Simulation summary

Formula & Symmetry & Theory & Result \\
\hline
K2LiInMo3O12 & P21 & r2SCAN & average Bader volume per K atom 20.0 Å^3; average Bader volume per Li atom 3.3 Å^3; average Bader volume per In atom 11.4 Å^3; average Bader volume per Mo atom 11.0 Å^3; average Bader volume per O atom 17.8 Å^3 \\
HfTiIrCu & F-43m & r2SCAN & average Bader volume per Hf atom 12.9 Å^3; average Bader volume per Ti atom 10.2 Å^3; average Bader volume per Ir atom 25.5 Å^3; average Bader volume per Cu atom 15.2 Å^3 \\
Cs2TaSeBr5 & I4mm & r²SCAN+rVV10 & average Bader volume per Cs atom 36.3 Å^3; average Bader volume per Ta atom 12.8 Å^3; average Bader volume per Se atom 36.7 Å^3; average Bader volume per Br atom 36.2 Å^3 \\
Ra$_3$SeS$_2$ & P$\bar{3}$m1, No. 164 & r²SCAN+rVV10 & average Bader volume per Ra atom 32.8 Å^3; average Bader volume per Se atom 44.1 Å^3; average Bader volume per S atom 39.4 Å^3 \\
C$_6$H$_{15}$N$_3$O$_{10}$P$_2$ & P2$_1$, No. 4 & r²SCAN+rVV10 & average Bader volume per C atom 8.1 Å^3; average Bader volume per H atom 3.1 Å^3; average Bader volume per P atom 2.9 Å^3; average Bader volume per O atom 17.7 Å^3; average Bader volume per N atom 13.6 Å^3 \\
NdIrH$_6$ & R$\bar{3}$m, No. 166 & r2SCAN & average Bader volume per Nd atom 18.1 Å^3; average Bader volume per Ir atom 18.8 Å^3; average Bader volume per H atom 5.8 Å^3 \\
Zr2Ir2BiAs & Pm & r2SCAN & average Bader volume per Zr atom 14.5 Å^3; average Bader volume per Ir atom 24.4 Å^3; average Bader volume per Bi atom 25.4 Å^3; average Bader volume per As atom 21.4 Å^3 \\
Tm$_2$(C$_2$O$_4$)$_3$·6H$_2$O & P$\bar{1}$, No. 2 & r²SCAN+rVV10 & average Bader volume per Tm atom 11.8 Å^3; average Bader volume per H atom 2.0 Å^3; average Bader volume per C atom 4.4 Å^3; average Bader volume per O atom 15.6 Å^3 \\
Ca$_3$Ni$_8$Au & R3m, No. 160 & r2SCAN & average Bader volume per Ca atom 11.9 Å^3; average Bader volume per Ni atom 14.5 Å^3; average Bader volume per Au atom 21.0 Å^3 \\
SrLaMnO$_4$ & Cmcm, No. 63 & r²SCAN+U & average Bader volume per Sr atom 15.8 Å^3; average Bader volume per La atom 18.3 Å^3; average Bader volume per Mn atom 7.4 Å^3; average Bader volume per O atom 13.2 Å^3 \\
IrIn$_4$S$_2$ & C2/m, No. 12 & r²SCAN+rVV10 & average Bader volume per Ir atom 25.9 Å^3; average Bader volume per In atom 21.7 Å^3; average Bader volume per S atom 26.6 Å^3 \\
TiWC$_2$ & R$\bar{3}$m, No. 166 & r2SCAN & average Bader volume per Ti atom 7.7 Å^3; average Bader volume per W atom 11.1 Å^3; average Bader volume per C atom 11.0 Å^3 \\
Cr$_9$(PO$_4$)$_8$ & P$\bar{1}$, No. 2 & r²SCAN+U & average Bader volume per Cr atom 9.5 Å^3; average Bader volume per P atom 2.8 Å^3; average Bader volume per O atom 14.8 Å^3 \\
Cs$_2$AgPuI$_6$ & C2/m, No. 12 & r²SCAN+U & average Bader volume per Cs atom 44.6 Å^3; average Bader volume per Ag atom 20.9 Å^3; average Bader volume per Pu atom 22.2 Å^3; average Bader volume per I atom 52.9 Å^3 \\
ZnBeTe$_2$ & Cm, No. 8 & r²SCAN+rVV10 & average Bader volume per Zn atom 16.3 Å^3; average Bader volume per Be atom 3.2 Å^3; average Bader volume per Te atom 40.7 Å^3 \\
Sr$_3$Al$_2$As$_4$ & C2/c, No. 15 & r²SCAN+rVV10 & average Bader volume per Sr atom 20.2 Å^3; average Bader volume per Al atom 7.7 Å^3; average Bader volume per As atom 40.9 Å^3 \\
Ag$_2$PoAt & P$\bar{1}$, No. 2 & r²SCAN+rVV10 & average Bader volume per Ag atom 23.0 Å^3; average Bader volume per Po atom 34.6 Å^3; average Bader volume per At atom 43.5 Å^3 \\
SrIrAl & P4/nmm, No. 129 & r2SCAN & average Bader volume per Sr atom 20.8 Å^3; average Bader volume per Ir atom 40.1 Å^3; average Bader volume per Al atom 7.0 Å^3 \\
La$_3$Cu$_4$Ga$_2$ & C2/m, No. 12 & r2SCAN & average Bader volume per La atom 22.8 Å^3; average Bader volume per Cu atom 19.7 Å^3; average Bader volume per Ga atom 21.3 Å^3 \\